DFT results

formula	space group	functional	remark	result
AlScCs$_{2}$S$_{4}$	I$\bar{4}$	r2SCAN+rVV10	-	unit cell volume (Z = 2) 489.4 Å³
CsSr10SnSb9	Iba2	r2SCAN+rVV10	-	unit cell volume 2924 Å³; number of formula units Z 4; volume per atom 34.81 Å³
Pb$_{4}$Rb$_{3}$CsI$_{12}$	Pm	DFT (PBEsol)	-	unit cell volume (20 atoms) 847.1 Å³
Ga$_{3}$InP$_{4}$	P3m1	r2SCAN+rVV10	-	unit cell volume (8 atoms) 170.9 Å³
BeNaP	P6$_{3}$/mmc	DFT-LDA	-	unit cell volume (6 atoms) 97.69 Å³
Ru$_{2}$LaB$_{2}$	I4/mmm	r2SCAN meta-GGA	-	unit cell volume (10 atoms) 160.8 Å³; volume per atom 16.08 Å³
Ti4MoSi3	I4/mcm	r2SCAN meta-GGA	-	unit cell volume 484.8 Å³; number of atoms in the cell 32
Al3InN4	P-43m	DFT (PBEsol)	-	unit cell volume 92.66 Å³; number of formula units Z 1
SiGeO$_{4}$	F$\bar{4}$3m	r2SCAN meta-GGA	doubtful: two programs disagree under PBEsol	unit cell volume 450.1 Å³; number of formula units Z 4; volume per atom 18.75 Å³
BeMg$_{4}$Si$_{10}$O$_{25}$	Cmme	DFT-LDA	-	unit cell volume 2213 Å³; number of atoms in the cell 160; volume per atom 13.83 Å³
Ru$_{3}$MnSc$_{2}$Si$_{4}$	C222	MACE-MPA-0 (machine-learned potential)	-	unit cell volume 317.4 Å³; number of formula units Z 2
Rb$_{3}$CsH$_{2}$Br$_{2}$	I4/mmm	SevenNet-0 (machine-learned potential)	-	unit cell volume 665.4 Å³; number of atoms in the cell 16; volume per atom 41.59 Å³
ZnCd$_{3}$Te$_{4}$	P$\bar{4}$3m	DFT (PBEsol)	-	unit cell volume 263.4 Å³; number of formula units Z 1
LiSH	Ama2	HSE06 hybrid DFT	-	unit cell volume 189.2 Å³; number of formula units Z 4
GaMo$_{2}$TiC$_{2}$	P6$_{3}$/mmc	r2SCAN meta-GGA	-	unit cell volume (Z = 2) 144.3 Å³; volume per atom 12.02 Å³
In$_{4}$SrBaO$_{8}$	Pm	HSE06 hybrid DFT	-	unit cell volume 212.7 Å³; number of formula units Z 1